| Compound | Symmetry | Case | Theory | Remark | Result |
|---|---|---|---|---|---|
| Sr6CaZr(BO3)6 | R-3, rhombohedral | O vacancy, site 18f at 0.01 0.26 0.19, in the growth that favours it most | r2SCAN with HSE06 band edges | - | defect formation energy at the valence band maximum (q = +2) -5.49 eV; defect formation energy at the valence band maximum (q = +1) -1.36 eV; defect formation energy at the valence band maximum (q = 0) 2.22 eV; defect formation energy at the valence band maximum (q = -1) 7.74 eV |
| WOBr4 | I4 | Br on O's site, in equilibrium with the phases into which the crystal would decompose | r2SCAN+rVV10 with HSE06 band edges | - | defect formation energy at the valence band maximum (q = +1) 0.03 eV; defect formation energy at the valence band maximum (q = 0) 1.55 eV; defect formation energy at the valence band maximum (q = -1) 3.98 eV |
| BaGeTeO6 | P312 | Cr on Te's site, in the growth that favours it most | r2SCAN with HSE06 band edges | - | defect formation energy at the valence band maximum (q = 0) 2.65 eV; defect formation energy at the valence band maximum (q = -1) 5.10 eV; defect formation energy at the valence band maximum (q = -2) 9.01 eV; defect formation energy at the valence band maximum (q = -3) 14.08 eV |
| LaZnSbO | P4/nmm, tetragonal | Zn vacancy, in the growth that favours it most | r2SCAN with HSE06 band edges | - | defect formation energy at the valence band maximum (q = 0) 0.74 eV; defect formation energy at the valence band maximum (q = -1) 0.76 eV; defect formation energy at the valence band maximum (q = -2) 0.80 eV |
| SrCu2O4 | I41/a, tetragonal | Y substituting for Sr, in equilibrium with the phases into which the crystal would decompose | r2SCAN with HSE06 band edges | further charges may be stable | defect formation energy at the valence band maximum (q = +1) -1.74 eV |
| ordered CdTe0.2Se0.8 | P3m1, trigonal | Se vacancy, site 1a at 0 0 0.12, in the growth that favours it most | r2SCAN+rVV10 with HSE06 band edges | further charges may be stable | defect formation energy at the valence band maximum (q = +2) 0.95 eV; defect formation energy at the valence band maximum (q = +1) 1.63 eV; defect formation energy at the valence band maximum (q = 0) 1.33 eV |
| AgGaTeSe | Cc | Sr on Ag's site, in the growth that favours it most | r2SCAN+rVV10 with HSE06 band edges | - | defect formation energy at the valence band maximum (q = +1) 1.07 eV; defect formation energy at the valence band maximum (q = 0) 2.35 eV; defect formation energy at the valence band maximum (q = -1) 3.68 eV |
| CuBSeS | Cc, monoclinic | F substituting for S, in the growth that favours it most | r2SCAN with HSE06 band edges | further charges may be stable | defect formation energy at the valence band maximum (q = +1) 1.20 eV; defect formation energy at the valence band maximum (q = 0) 2.77 eV; defect formation energy at the valence band maximum (q = -1) 4.05 eV |
| MgMoN2 | P63/mmc | interstitial Mo, in the growth that favours it most | r2SCAN with HSE06 band edges | - | defect formation energy at the valence band maximum (q = +1) 13.18 eV; defect formation energy at the valence band maximum (q = 0) 13.83 eV; defect formation energy at the valence band maximum (q = -1) 15.15 eV |
| ordered Ga0.5Al0.5P | R3m, rhombohedral | Ga vacancy, in the growth that favours it most | r2SCAN with HSE06 band edges | further charges may be stable | defect formation energy at the valence band maximum (q = -3) 7.38 eV |
| Ca3Ge2P4 | P21/c | S on P's site, site 4e at 0.0 0.56 0.75, in the growth that favours it most | r2SCAN with HSE06 band edges | further charges may be stable | defect formation energy at the valence band maximum (q = +1) 0.19 eV; defect formation energy at the valence band maximum (q = -1) 2.69 eV |
| ScF3 | Pm-3m | interstitial Cu, in the growth that favours it most | r2SCAN with HSE06 band edges | - | defect formation energy at the valence band maximum (q = +2) -6.85 eV; defect formation energy at the valence band maximum (q = +1) -3.06 eV; defect formation energy at the valence band maximum (q = 0) 3.99 eV; defect formation energy at the valence band maximum (q = -1) 10.99 eV |
| barium metasilicate | P212121, orthorhombic | O vacancy, site 4a at 0.24 0.08 0.9, in the growth that favours it most | r2SCAN with HSE06 band edges | further charges may be stable | defect formation energy at the valence band maximum (q = +2) -6.04 eV; defect formation energy at the valence band maximum (q = +1) -2.00 eV; defect formation energy at the valence band maximum (q = 0) 1.15 eV; defect formation energy at the valence band maximum (q = -1) 7.24 eV; defect formation energy at the valence band maximum (q = -2) 13.98 eV |
| ordered ZnTe0.2Se0.8 | I-4m2, tetragonal | F substituting for Se, site 4f at 0 0.5 0.05, in the growth that favours it most | r2SCAN with HSE06 band edges | - | defect formation energy at the valence band maximum (q = +1) 0.17 eV; defect formation energy at the valence band maximum (q = -1) 3.38 eV |
| Mg3Se2S | Cc, monoclinic | Br substituting for Se, site 4a at 0.38 0.08 0.13, in the growth that favours it most | r2SCAN+rVV10 with HSE06 band edges | - | defect formation energy at the valence band maximum (q = +1) -2.27 eV; defect formation energy at the valence band maximum (q = 0) 1.50 eV; defect formation energy at the valence band maximum (q = -1) 5.66 eV |
| scheelite LuNbO4 | I41/a | F on O's site, in the growth that favours it most | r2SCAN with HSE06 band edges | - | defect formation energy at the valence band maximum (q = +1) -3.10 eV; defect formation energy at the valence band maximum (q = 0) 1.02 eV |
| Ca3ZrSi2O9 | P21/c, monoclinic | Ca on the Zr site, in the growth that favours it most | r2SCAN with HSE06 band edges | - | defect formation energy at the valence band maximum (q = -1) 4.88 eV; defect formation energy at the valence band maximum (q = -2) 6.81 eV |
| AgZn2AlS4 | I-42m | In on Zn's site, in the growth that favours it most | r2SCAN with HSE06 band edges | further charges may be stable | defect formation energy at the valence band maximum (q = +1) -1.30 eV; defect formation energy at the valence band maximum (q = -1) 4.18 eV |
| YMgAlSe4 | Imma, orthorhombic | Si substituting for Al, in the growth that favours it most | r2SCAN+rVV10 with HSE06 band edges | - | defect formation energy at the valence band maximum (q = +1) -0.39 eV; defect formation energy at the valence band maximum (q = 0) 0.99 eV; defect formation energy at the valence band maximum (q = -1) 2.69 eV |
| ZrRhSb | F-43m, cubic | Te substituting for Sb, in the growth that favours it most | r2SCAN with HSE06 band edges | further charges may be stable | defect formation energy at the valence band maximum (q = +1) -0.94 eV; defect formation energy at the valence band maximum (q = 0) 0.55 eV |
| Zn4(P2S6)3 | C2/m, monoclinic | P vacancy, site 4i at 0.02 0 0.85, in the growth that favours it most | r2SCAN+rVV10 with HSE06 band edges | - | defect formation energy at the valence band maximum (q = +2) 1.41 eV; defect formation energy at the valence band maximum (q = +1) 0.63 eV; defect formation energy at the valence band maximum (q = 0) 2.03 eV; defect formation energy at the valence band maximum (q = -1) 3.72 eV |
| alpha-tellurium(IV) oxide | - | Sb substituting for Te, in the growth that favours it most | r2SCAN with HSE06 band edges | - | defect formation energy at the valence band maximum (q = +1) 0.26 eV; defect formation energy at the valence band maximum (q = 0) 1.38 eV; defect formation energy at the valence band maximum (q = -1) 2.62 eV |
| CsBa2Ta3O10 | P4/mmm, tetragonal | Ba on the Cs site, in the growth that favours it most | r2SCAN with HSE06 band edges | further charges may be stable | defect formation energy at the valence band maximum (q = +1) -3.47 eV |
| calcite-type scandium orthoborate | R-3c, rhombohedral | Eu substituting for Sc, in the growth that favours it most | r2SCAN with HSE06 band edges | - | defect formation energy at the valence band maximum (q = +1) -0.42 eV; defect formation energy at the valence band maximum (q = -1) 4.93 eV |
| Sr2CaP2 | Ibam | Li on Ca's site, in the growth that favours it most | r2SCAN+rVV10 with HSE06 band edges | - | defect formation energy at the valence band maximum (q = +2) 0.93 eV; defect formation energy at the valence band maximum (q = +1) 0.49 eV; defect formation energy at the valence band maximum (q = -1) 1.36 eV |
| Sr8PtSi2O14 | C2, monoclinic | O vacancy, site 4c at 0.04 0.5 0.76, in the growth that favours it most | r2SCAN with HSE06 band edges | further charges may be stable | defect formation energy at the valence band maximum (q = +1) 0.40 eV; defect formation energy at the valence band maximum (q = 0) 1.49 eV |
| K3PaSn2S6 | C2/m, monoclinic | Pa vacancy, in the growth that favours it most | r2SCAN+rVV10 with HSE06 band edges | - | defect formation energy at the valence band maximum (q = +3) 2.59 eV; defect formation energy at the valence band maximum (q = +1) 3.12 eV; defect formation energy at the valence band maximum (q = -1) 4.08 eV; defect formation energy at the valence band maximum (q = -5) 7.03 eV |
| Cu6NbVTe8 | P-42m, tetragonal | Nb vacancy, in the growth that favours it most | r2SCAN+rVV10 with HSE06 band edges | further charges may be stable | defect formation energy at the valence band maximum (q = +1) 1.40 eV; defect formation energy at the valence band maximum (q = 0) 1.67 eV; defect formation energy at the valence band maximum (q = -1) 2.29 eV; defect formation energy at the valence band maximum (q = -2) 3.28 eV; defect formation energy at the valence band maximum (q = -3) 5.25 eV |
| Ga2Si2O7 | P21/c, monoclinic | vanadium substituting for Ga, in the growth that favours it most | r2SCAN with HSE06 band edges | - | defect formation energy at the valence band maximum (q = +2) -3.63 eV; defect formation energy at the valence band maximum (q = +1) -2.65 eV; defect formation energy at the valence band maximum (q = -1) 5.47 eV |
| stannite-type copper cadmium tin selenide | - | Li substituting for Cd, in the growth that favours it most | r2SCAN with HSE06 band edges | - | defect formation energy at the valence band maximum (q = 0) 0.61 eV; defect formation energy at the valence band maximum (q = -1) 0.65 eV |
| gallium monosulfide | R-3m, rhombohedral | F substituting for S, in the growth that favours it most | r2SCAN+rVV10 with HSE06 band edges | further charges may be stable | defect formation energy at the valence band maximum (q = +1) 0.48 eV; defect formation energy at the valence band maximum (q = 0) 1.73 eV; defect formation energy at the valence band maximum (q = -1) 2.93 eV |
| TeSe2 | R-3m, rhombohedral | interstitial Cu atom, in the growth that favours it most | r2SCAN+rVV10 with HSE06 band edges | - | defect formation energy at the valence band maximum (q = +3) 0.23 eV; defect formation energy at the valence band maximum (q = +2) 0.14 eV; defect formation energy at the valence band maximum (q = +1) 0.10 eV; defect formation energy at the valence band maximum (q = 0) 0.51 eV |